Computed values

r²SCAN run on TaNbMn2Ni4 (space group P4/mmm) finished: electronic density of states near the Fermi level (within about 0.2 eV) = 0.654 states/eV per atom, electron spin polarization in an energy window around EF = -52.92 %, largest single-site spin moment (m_max) = 3.047 μB
r2SCAN+rVV10 run on Si(SO4)2 (space group C2/m, #12) finished: volume per atom = 11.8 A^3/atom
r²SCAN run on NbCoZn (space group P-62m) finished: bulk resistivity times mean free path along the axis where the product is largest = 33.3 ×10⁻¹⁶ Ω m², spin polarisation of the current = -13 %
r²SCAN run on RbKZrO3 (space group C2/c, #15) finished: volume per atom = 19.4 A^3/atom